First-principles data

I2 N2 S1 (#14), 2D sheet, 2L
functional: rev-vdW-DF2
cleavage energy: 0.2 J/m²

ordered BiSbS0.5Te2.5 (#10), 2D sheet, 2L
functional: PET-OMat-S+D3(BJ) (machine-learned potential)
cleavage energy: 0.4 J/m²

PbZnTe2 (R3m), sheet, 1 layer
functional: rVV10
cleavage energy: 0.3 J/m²

ordered In0.5Ga0.5S0.75Se0.25 (#8), 2D sheet, thickness 1 layer
functional: r2SCAN+D3(BJ)
cleavage energy: 0.3 J/m²

WO2F2 (Cc), sheet, 2 layers
functional: rev-vdW-DF2
cleavage energy: 0.3 J/m²